Calculated properties

## ordered Mg₀.₇₅Cd₀.₂₅O [Cmmm]
SG4 results
cell volume V (16 atoms): 165.8 Å³

## ZrCl4 [P2/c]
DFT-LDA results
cell volume V: 247.1 Å³
number of formula units Z: 2
volume per atom: 24.71 Å³

## NaInTe₂ [I4/mcm]
r2SCAN meta-GGA results
cell volume V (Z = 4): 509.3 Å³

## Na₃Ag₃Bi₂ [R3̄m]
HSE06 hybrid DFT results
unit cell volume (hexagonal axes, 24 atoms): 654.4 Å³

## RbScF₄ [Ima2]
r2SCAN meta-GGA results
unit cell volume (72 atoms): 1300 Å³

## NaScO₂ [P6₃/mmc]
MACE-MPA-0 (machine-learned potential) results
unit-cell volume: 98.19 Å³
number of formula units Z: 2

## Na2LiInF6 [Fm-3m]
PET-OMAD-S (machine-learned potential) results
cell volume V: 523.1 Å³
number of formula units Z: 4
volume per atom: 13.08 Å³

## Na₂MgMnSe₄ [P2₁/m]
r2SCAN meta-GGA results
volume of the conventional unit cell (Z = 2): 349.8 Å³

## A15 V₃Ir
r2SCAN meta-GGA results
volume of the unit cell (8 atoms): 108.2 Å³

## H₄FeNiO₄ [P2/m]
rVV10 results
unit cell volume (10 atoms): 82.03 Å³

## Pt₆SiGe [I4̄2m]
r2SCAN+SOC results
unit cell volume: 239.9 Å³
number of formula units Z: 2

## Sc2Pd3Sn2 [R3m]
r2SCAN+D3(BJ) results
cell volume (hexagonal axes, 21 atoms): 395.8 Å³

## RuCoNi2Si8 [Cmmm]
GGA-PBE results
cell volume (24 atoms): 327.5 Å³

## CoNi₃Ge₂Si₂ [Pm]
AM05 results
unit cell volume (8 atoms): 98.81 Å³

## BeCdSn₂P₄ [I4̄]
r2SCAN meta-GGA results
cell volume V: 360.7 Å³
number of formula units Z: 2

## LiS [P6̄2m]
PET-OMat-S (machine-learned potential) results
conventional cell volume: 201.5 Å³
number of atoms in the cell: 12
volume per atom: 16.79 Å³

## monoclinic KClO₃
vdW-DF-cx results
unit cell volume (10 atoms): 175.1 Å³
volume per atom: 17.51 Å³

## W₃VS₆Te₂ [Imm2]
HSE06+D3(BJ) results
volume of the conventional unit cell: 433.1 Å³
number of atoms in the cell: 24

## YCuNiP₂ [I4̄m2]
optB88-vdW results
volume of the unit cell: 150.1 Å³
number of atoms in the cell: 10

## OsAlO₄ [P2₁/c]
GGA-PBEsol results
volume of the unit cell: 117.6 Å³
number of formula units Z: 2

## InAlBi₂ [I4̄2d]
r2SCAN meta-GGA results
unit cell volume: 563.5 Å³
number of formula units Z: 4

## PbSn₂Mg₂Te₅ [I4mm]
MACE-MPA-0 (machine-learned potential) results
cell volume V: 625.0 Å³
number of atoms in the cell: 20

## Sr₂ZnAsN [P2₁/m]
r2SCAN meta-GGA results
unit cell volume: 226.1 Å³
number of formula units Z: 2

## Mg₂Ni₃Pt [P6₃/mmc]
r2SCAN meta-GGA results
cell volume (24 atoms): 330.5 Å³
volume per atom: 13.77 Å³